Calculations on ordered Hg0.2Zn0.8Te (space group Imm2) with Stillinger-Weber (force field) (remark: without LO-TO splitting) yield a highest-frequency Γ mode without LO–TO splitting of 275 cm^-1.
With r2SCAN, we obtain for NaBaPaO4 (space group Imma) an electric field gradient Vzz at Na of 1.06 ×10²¹ V/m², an EFG asymmetry (Na) of 0.98, a Na quadrupolar coupling constant CQ (absolute value) of 2.66 MHz, a highest Na NQR frequency of 1.53 MHz, an electric field gradient Vzz at Ba of -4.97 ×10²¹ V/m² and an EFG asymmetry (Ba) of 0.23.
With HSE06, we obtain for Sr5NbN5 (space group Pbcm) a computed energy band gap of 2.08 eV.
With PBEsol, we obtain for BaLaPd2P2 (space group P-3m1) a lowest zone-center optical phonon frequency (negative if imaginary) of 68.99 cm^-1, a 300 K lattice-scattering resistivity in the basal plane of 16.11 μΩ-cm, a phonon-limited resistivity along the c axis at 300 K of 621.7 μΩ-cm, an electron-phonon coupling strength λ of 0.262 and a mean free path of electrons at 300 K of 11.70 nm.
With r2SCAN, we obtain for Th4Ge3N2 (space group I4/mmm) a volumetric mass density of 9.44 g/cm3, a cohesive energy per atom of 6.12 eV per atom and an electronic density of states at the Fermi level N(EF) of 0.56 per eV per atom.
Calculations on V4Rh2Pt3 (space group C2/m) with r2SCAN yield a D(EF) of 0.76 per eV per atom.
With r2SCAN, we obtain for Ba5Sr (space group Cm) a μ0M of 0.004 T.
With r2SCAN, for the best-conducting or the mean polarisation, we obtain for Hf6FeGa2 (space group P-62m) (remark: above a zero of ε1 at 1.92 eV that is too damped to count) a lowest plasmon energy for the most conductive or the average polarisation of 18.72 eV.
Calculations on La2TeI2 (space group R-3m) with r2SCAN+rVV10 (remark: metallic, and in good metals electrons carry most of the heat) yield a Pugh's ductility index (B/G) of 2.55, a longitudinal sound velocity of 2.45 km s⁻¹, a S-wave velocity VS of 1.24 km s⁻¹, a mean sound speed of 1.39 km s⁻¹, a θD of 123 K and a theoretical minimum κL of 0.24 W/m·K.
With r2SCAN+rVV10, we obtain for ScPSe3S (space group P-1) an energy above hull (E_hull) of 5 meV atom⁻¹, a cohesive energy per atom of 4.07 eV per atom and a volumetric mass density of 3.86 g/cm3.
Calculations on P-4m2 Si3Ge(112) [diamond structure (110)] on Ia-3 Dy2O3(110) with r2SCAN+rVV10 yield an interfacial work of separation of 1.94 J/m², a closest atomic contact across the interface of 1.68 Å and an interface dipole Δ of 2.69 eV.
Calculations on ordered YOI0.5Br0.5 (space group P4mm) with HSE06 yield a computed direct band gap of 4.77 eV, a computed electronic band gap Eg with SOC included of 4.41 eV and a computed SOC-corrected minimum direct gap of 4.42 eV.